Compound, Space group, Functional, Result
tetragonal Al1 Pd2 Ta1, P4/mmm, r2SCAN meta-GGA, nearest neighbours (Pd–Al) 2.60 Å; nearest neighbours (Pd–Ta) 2.86 Å
monoclinic SnCl2·2H2O, P2_1/c, r2SCAN+rVV10, nearest neighbours (O–H) 0.97 Å; nearest neighbours (Sn–O) 2.31 Å; nearest neighbours (H–Cl) 2.35 Å; nearest neighbours (Sn–Cl) 2.53 Å
rock salt cesium fluoride, Fm-3m, r2SCAN meta-GGA, nearest neighbours (Cs–F) 3.01 Å
CsSrGaS3, Cmcm, r2SCAN+rVV10, nearest neighbours (Ga–S) 2.22 Å; nearest neighbours (Sr–S) 2.95 Å; nearest neighbours (Cs–S) 3.56 Å
monoclinic ordered Hg0.5Cd0.5Te, Cm, r2SCAN+rVV10, nearest neighbours (Cd–Te) 2.82 Å; nearest neighbours (Hg–Te) 2.83 Å
orthorhombic Au8 Cu3 In2, Cmmm, r2SCAN meta-GGA, nearest neighbours (Cu–Au) 2.66 Å; nearest neighbours (Cu–Cu) 2.70 Å; nearest neighbours (Au–In) 2.82 Å
FrTiPo2, C2/c, r2SCAN+rVV10, nearest neighbours (Ti–Po) 2.75 Å; nearest neighbours (Fr–Po) 4.02 Å
monoclinic B2 Ba1 Se4, Cc, r2SCAN+rVV10, nearest neighbours (B–Se) 1.92 Å; nearest neighbours (Ba–Se) 3.35 Å
Nb6NiRu, Pm-3, r2SCAN meta-GGA, nearest neighbours (Nb–Nb) 2.55 Å; nearest neighbours (Nb–Ru) 2.85 Å; nearest neighbours (Nb–Ni) 2.86 Å
CuIn5Se4S4, P-42m, r2SCAN+rVV10, nearest neighbours (Cu–S) 2.31 Å; nearest neighbours (In–S) 2.45 Å; nearest neighbours (In–Se) 2.60 Å
KSbO3-type La3Ir3O11, -, r2SCAN meta-GGA, nearest neighbours (Ir–O) 1.98 Å; nearest neighbours (La–O) 2.33 Å
Fe5Ni6Zn, Immm, r2SCAN meta-GGA, nearest neighbours (Fe–Ni) 2.45 Å; nearest neighbours (Ni–Zn) 2.47 Å; nearest neighbours (Fe–Fe) 2.51 Å
orthorhombic Ba3 O1 P3 Ta1, Pnma, r2SCAN+rVV10, nearest neighbours (Ta–O) 1.87 Å; nearest neighbours (Ta–P) 2.38 Å; nearest neighbours (Ba–O) 2.62 Å
Mg4In5Bi2, P-1, r2SCAN meta-GGA, nearest neighbours (Mg–In) 3.03 Å; nearest neighbours (Mg–Bi) 3.05 Å; nearest neighbours (In–In) 3.07 Å
MgMnO2, P21/m, r2SCAN+U, nearest neighbours (Mg–O) 2.11 Å; nearest neighbours (Mn–O) 2.19 Å
cubic Al1 Co1 Mn1 Ta1, F-43m, r2SCAN meta-GGA, nearest neighbours (Mn–Al) 2.55 Å; nearest neighbours (Ta–Co) 2.55 Å; nearest neighbours (Ta–Mn) 2.55 Å